First-principles data

Crystal; Space group; Case; Functional; Result
Hf5Sb3; Fmmm; neutral Hf interstitial, 32-atom cell; HSE06; DOS within ~0.4 eV of EF 0.425 states/eV per atom
MgHfZnIn; Pmmm; -; r²SCAN; "EFG Vzz (Mg) 1.49 ×10²¹ V/m²; Mg-site field-gradient asymmetry parameter 0.12; abs(CQ) for Mg 7.19 MHz; highest nuclear quadrupole resonance frequency of magnesium 2.15 MHz; EFG Vzz (Hf) -4.02 ×10²¹ V/m²; Hf-site field-gradient asymmetry parameter 0.89"
Rb3GdSb2O6; P-3m1, no. 164; -; r2SCAN shifted to the HSE06 gap; "refractive index n (λ → ∞) 1.86; clamped-ion dielectric permittivity ε(∞) 3.46; optical constant n at 589 nm 1.91; birefringence in the long-wavelength limit 0.070; Δn at 589 nm 0.087; Abbe no. 22"
BaMgGa3; I-4m2, no. 119; -; HSEsol; DOS within ~0.4 eV of EF 0.289 states/eV per atom